CaGeSi in R-3m / r2SCAN / average Bader volume of Ca: 14.6 Å³ / average Bader volume of Ge: 27.3 Å³ / average Bader volume of Si: 25.4 Å³
HgFePuO6 in P-31c / r²SCAN+U / effective density of states at the valence band edge at 300 K: 1e+21 cm⁻³ / splitting between the top valence band and the next same-spin band: 0.00 eV / magnitude of the VBM offset between spin channels: 0.13 eV
YRhAl5 in P4/mmm / r2SCAN / bulk modulus B0: 102 GPa
CsAgBr2 in Cmcm / HSE06 / calculated band gap: 3.32 eV
VPd15Bi4 in P4/mmm / r2SCAN / magnetic moment at the V site: 1.96 μB
Sr3Ir4Ga4 in I-43m / r2SCAN / room-temperature resistivity: 78.0 μΩ cm
Mg2CrBi in P4/nmm / r²SCAN+rVV10 / D_calc: 5.54 g/cc / signed distance to the hull of all other phases (positive above): 319 meV atom⁻¹ / cohesive energy of the solid: 2.36 eV per atom / density of states at the Fermi level: 0.42 per eV per atom
Y3Mg3Cu2Au in P-62m / r2SCAN / Re(ε) at 633 nm: -8.2 / Im(ε) at 633 nm: 19
stannite Cu2ZnSiTe4 in I-42m, +3% uniaxial strain along [110] / PBEsol / cell volume per atom: 26.4 Å³ per atom
GaAl3N4 in P-43m, Si_Ga center / HSE06 / (1+/0) level relative to the valence band maximum: 4.53 eV / (1+/0) level's depth below the conduction band minimum: 0.10 eV
CaLaPt2Zn2 in P-3m1 / r2SCAN / Drude plasma frequency: 4.28 eV / rms electron group velocity at EF: 4.86 ×10⁵ m/s / bulk resistivity × electron mean free path: 15.2 ×10⁻¹⁶ Ω m² / lowest plasma frequency ωp: 3.52 eV / maximum plasma energy ħω_p: 4.61 eV / electrical resistivity times electron mean free path (ρ·λ) for transport along the best axis: 13.7 ×10⁻¹⁶ Ω m²
Cu2GaF6 in Pnnm / r2SCAN / magnetisation μ0M: 0.10 T
La2Zn4AlSi3 in P-4m2 / r2SCAN / La 5d PDOS at EF (states/eV/La atom): 0.52 / La 4f PDOS at EF (states/eV/La atom): 0.12 / Zn 3d PDOS at EF (states/eV/Zn atom): 0.010 / Al 3p PDOS at EF (states/eV/Al atom): 0.26 / Si 3p PDOS at EF (states/eV/Si atom): 0.14
amorphous Si:H (7 at.% H, mass density 2.326 g cm⁻³) / r²SCAN+rVV10 (remark: a learned potential made the glass) / Young modulus: 110.999 GPa / mean bond distance: 2.347 Å / formation energy per atom (E_form): 0.262 eV per atom / scalar pressure: 1.837 GPa
La6Rh2Sn in C2/m / r2SCAN / principal EFG component Vzz at the Rh site: 17.4 ×10²¹ V/m² / ηQ(Rh): 0.35 / principal EFG component Vzz at the Sn site: -4.22 ×10²¹ V/m² / ηQ(Sn): 0.49
MgCrP2O7 in P-1 / r²SCAN+U / effective mass of electrons along the crystallographic b axis: 1.1 m0 / electron effective mass along an axis tilted 18 degrees from [101]: 36 m0
Sc2PdPt3Si4 in P-4m2 / r2SCAN / electronic DOS at the Fermi energy: 0.48 per eV per atom
Hf3ZnO in Cmcm, (010) face / r²SCAN+rVV10 / specific surface energy: 1.87 J m⁻²
Sc4NiZn2Ga in R-3m / r2SCAN / Re(ε) at 633 nm: 3.8 / Im(ε) at 633 nm: 16
MgHfCo2 in Fm-3m / r2SCAN / Re(ε) at 633 nm: 3.2 / Im(ε) at 633 nm: 20
RhIrO4 in Cmmm / r2SCAN / shear modulus: 106 GPa / Young modulus: 283 GPa / Poisson ratio: 0.33 / D_calc: 9.46 g/cc / B: 271 GPa / universal anisotropy: 3.0
Cu2ZnGeTe2Se2 in P1 / r2SCAN / average distance from Se to its 4 nearest neighbors: 2.434 Å
tetragonal ZrO2(001)/ZnSiN2(010) / r²SCAN+rVV10 / ideal work of separation: 3.22 J m⁻² / smallest cross-interface atomic separation: 1.65 Å / interface dipole potential: -0.05 eV
LiNaNb2O6 in Pmm2 / MACE-MPA-0 (machine-learned potential) (remark: without LO-TO splitting) / highest optical phonon frequency at Γ: 836 cm⁻¹
Ba2Zn3Ga in Fmmm / r2SCAN / Ba 5d PDOS at EF (states/eV/Ba atom): 1.23 / Zn 3d PDOS at EF (states/eV/Zn atom): 0.011 / Ga 4s PDOS at EF (states/eV/Ga atom): 0.037 / Ga 4p PDOS at EF (states/eV/Ga atom): 1.40
Pb4(BO3)2(SO4) in P21/c / r2SCAN / principal EFG component Vzz at the S site: -0.98 ×10²¹ V/m² / ηQ(S): 0.87 / size of the S NMR quadrupolar coupling CQ: 1.64 MHz / highest nuclear quadrupole resonance frequency of sulfur: 0.920 MHz
NiP2S6 in C2, temp. 300 K / r²SCAN+rVV10 / phonon frequency below which 50% of the heat is carried: 53 cm⁻¹ / phonon frequency below which 90% of the heat is carried: 110 cm⁻¹
V2O3(SeO4)2 in C2/c, Nb_V center / r²SCAN with HSE06 band edges (remark: further charges may be stable) / zero-phonon line (ZPL) for electron capture at q = +3: 2.58 eV / relaxation energy for electron capture in charge state +3: 1.29 eV / average vibrational quantum for electron capture by a centre of charge +3: 66 meV / lower-bound Huang-Rhys factor for capture of an electron by the defect with charge +3: 19.6 / classical ΔEb for nonradiative electron capture at charge +3: 0.32 eV / emission maximum assuming radiative electron capture by a center of charge +3: 1.29 eV
high-pressure clinoenstatite (magnesium metasilicate) in C2/c / HSE06 / calculated band gap: 6.66 eV; vs lab value: MgSiO3 (enstatite, Pbca): band gap = 8.8 eV (300 K, normal-incidence specular reflectance)
URu6P4 in P-6m2 / r2SCAN / ε″ (interband, 3 eV): 20 / ε″ (interband, 5 eV): 11
Sr3Ga2SnSi in Imm2, +0.75% [001]/[100] shear strain / PBEsol / density of states within about 0.2 eV of the Fermi energy: 0.310 states/eV per atom / E_strained − E_unstrained: 0.137 meV atom⁻¹ / tangential stress: 0.211 GPa
TaVMoRu in P4mm / r2SCAN / ε″ (interband, 3 eV): 23 / ε″ (interband, 5 eV): 14